Q: What does r2SCAN give for La5Cu2Sb (space group I4/mcm)?
A: The magnetisation is 0.019 T and the spin polarisation at Fermi level is 11 %.

Task: estimate the r2SCAN result for Cu3Zn2Ga (space group #65).
Answer: width of hyperbolic range 0.00 eV and mean interband ε2 from 800 to 2500 nm 9.7

Q: What does r2SCAN give for Sr2Zr7O16 (space group R-3)?
A: The hole Frohlich coupling is 4.68, the hole polaron binding is 400 meV and the mean longitudinal polar phonon is 80 meV.

Q: What does r²SCAN + spin-orbit coupling give for C10H15CaNO9P2 (space group #2)?
A: The valence spin splitting is 0.00 meV, the valence spin splitting coefficient α is 0.00 eV Å, the conduction spin splitting is 0.00 meV and the conduction spin splitting coefficient α is 0.00 eV Å.

Task: estimate the r2SCAN result for Sr2Pt3Ge (space group #166).
Answer: volume 20.0 Å³ per atom

Q: What does r2SCAN give for LaYbS3 (space group #62) (at T = 600 K)?
A: The frequency below which heat is carried (50%) is 39 cm-1 and the frequency below which heat is carried (90%) is 111 cm-1.

Task: estimate the r2SCAN result for CaNi4In6 (space group I-42m).
Answer: product of λ and the phonons' mean square energy in r2SCAN, with any correction for spin-orbit coupling 78 meV² and logarithmic mean energy of the phonons that couple in r2SCAN, with any correction for spin-orbit coupling 13.0 meV

Task: estimate the HSE06 result for Sc2MnNiAu8 (space group #139).
Answer: net moment 0.41 μB per atom

Q: What does PBEsol give for Au2AgSn (space group #160)?
A: The density of states within about 0.2 eV of the Fermi level is 0.309 states/eV per atom.

Q: What does r2SCAN give for ScZr2Au6 (space group #12)?
A: The mean interband ε2 from 800 to 2500 nm is 27.

Q: What does r2SCAN give for Bi2SiO5 (space group C2/c)?
A: The mean electron mass is 0.97 electron masses.

Task: estimate the r2SCAN result for VCuZn (space group I4mm).
Answer: interband ε2 (0.5 eV) 44, interband ε2 (0.75 eV) 28, interband ε2 (1 eV) 27, interband ε2 (1.25 eV) 23, interband ε2 (1.5 eV) 23 and interband ε2 (2 eV) 22

Q: What does HSE06 give for LiLuW2O8 (space group #13)?
A: The computed band gap is 5.11 eV.

Q: What does r2SCAN give for Nb8Ru (110) (space group #139)?
A: The surface energy is 2.34 J/m².

Q: What does r2SCAN give for NiPd3P2 (space group #72)?
A: The colour CIELAB (L*) is 72, the colour CIELAB (a*) is 4, the colour CIELAB (b*) is 4 and the colour CIELAB (C*) is 6.

Task: estimate the r²SCAN with HSE06 band edges result for K vacancy in KNd(SO4)2·H2O (space group P21/c) (in the growth that favours it most) (remark: further charges may be stable).
Answer: formation energy with Fermi level in mid gap -0.18 eV

Q: What does PBEsol give for Ti2AlN (space group P63/mmc)?
A: The isotropic shear modulus is 125 GPa, the isotropic Young's modulus is 300 GPa, the isotropic Poisson's ratio is 0.199, the elastic constant C11 is 330 GPa, the elastic constant C12 is 73.5 GPa and the elastic constant C13 is 96.5 GPa.
When it is measured, the shear modulus is 120 GPa (211 MAX phase), the Young's modulus is 285 GPa (211 MAX phase) and the Poisson's ratio is 0.18 (MAX phase, hexagonal).

Task: estimate the r²SCAN + spin-orbit coupling result for Rb4MgAs2 (space group #166).
Answer: valence spin splitting 0.00 meV, valence spin splitting coefficient α 0.00 eV Å, conduction spin splitting 0.00 meV and conduction spin splitting coefficient α 0.00 eV Å

Q: What does r2SCAN give for Mn (manganese metal) (space group #161)?
A: The net moment is 0.00 μB per atom.

Q: What does HSE06 give for Ta3NbNi4Ga4 (space group #215)?
A: The highest zone-centre vibration of the computed cell is 282.8 cm⁻¹ and the energy of mixing from TaNiGa and NbNiGa in the F-43m structure is -0.180 meV/atom.

Task: estimate the r²SCAN shifted to the HSE06 gap result for CaSbF5 (space group #14).
Answer: onset of direct absorption at 1 per μm 6.22 eV, computed onset above band gap 0.44 eV, onset of direct absorption at 10 per μm 6.53 eV, direct absorption at 589 nm 0.00 per μm and efficiency of an ideal solar cell 0.5 μm thick by direct absorption 0.0 %

Task: estimate the HSE06 + spin-orbit coupling result for holes in YInO3 (space group Pnma).
Answer: Seebeck coefficient at 900 K (doping 1e+18 per cm³) 742 μV/K, Seebeck coefficient at 900 K (doping 1e+19 per cm³) 544 μV/K, Seebeck coefficient at 900 K (doping 1e+20 per cm³) 349 μV/K and Seebeck coefficient at 900 K (doping 1e+21 per cm³) 178 μV/K

Task: estimate the r2SCAN result for Ba2Ag4AuZn3 (space group #115).
Answer: volume 23.6 Å³ per atom

Q: What does HSE06 + spin-orbit coupling give for electrons in CaLaCuSe2S (space group #63)?
A: The Seebeck coefficient at 300 K (doping 1e+18 per cm³) is -452 μV/K, the Seebeck coefficient at 300 K (doping 1e+19 per cm³) is -258 μV/K, the Seebeck coefficient at 300 K (doping 1e+20 per cm³) is -95 μV/K and the Seebeck coefficient at 300 K (doping 1e+21 per cm³) is -24 μV/K.

Q: What does r2SCAN give for BaAuSeF (space group #67)?
A: The nearest neighbours (Au–Se) is 2.46 Å and the nearest neighbours (Ba–F) is 2.67 Å.

Q: What does r²SCAN + spin-orbit coupling give for electrons in Ba2TaN3 (space group C2/c)?
A: The highest power factor over relaxation time (300 K) is 5.6 ×10¹⁰ W/(m K² s), the highest power factor over relaxation time (600 K) is 12 ×10¹⁰ W/(m K² s) and the highest power factor over relaxation time (900 K) is 23 ×10¹⁰ W/(m K² s).

Task: estimate the r²SCAN + spin-orbit coupling result for brownmillerite Sr2In2O5 (space group Ima2).
Answer: undoped conductivity over relaxation time (900 K) 0.00065 ×10¹⁸ per Ω m s

Task: estimate the r2SCAN result for Ta2SiH (space group I4/mcm).
Answer: unscreened plasma energy of free electrons 4.61 eV, least unscreened plasma energy over polarisations 4.16 eV, lowest plasmon 21.59 eV, sunlight absorbed by an opaque piece 45 %, daylight through a 10 nm film 22 % and width of hyperbolic range 0.00 eV

Q: What does r²SCAN+rVV10 give for AuCrTe4 (space group #10)?
A: The mean phonon frequency is 122 cm-1, the Debye temperature of the mean phonon frequency is 235 K, the widest phonon gap is 30 cm-1, the zero point energy is 22.8 meV/atom and the isochoric specific heat at 298 K is 0.190 J/(g K).

Q: What does HSE06 give for Ni5InP (space group #123)?
A: The computed band gap is 0.00 eV.

Q: What does rev-vdW-DF2 give for BeH2 (beryllium hydride) (space group #64)?
A: The energy of formation is 0.02 eV per atom.
Experiment gives BeH2 (phase not stated) a formation enthalpy of -4.6 kcal/mol, or -0.0665 eV/atom (298.15 K).

Task: estimate the r²SCAN+rVV10 result for C2H5N3NaO4PS (space group #2).
Answer: gap slope with pressure -92.8 meV/GPa, computed gap slope with log volume 2.07 eV, computed least direct gap slope with log volume 1.91 eV and hydrostatic bulk modulus 22.3 GPa